Simulation summary

According to r²SCAN+rVV10, rubidium yttrium sulfide (RbYS2) (P63/mmc, No. 194) has a total magnetic moment per atom of 0.00 μB per atom.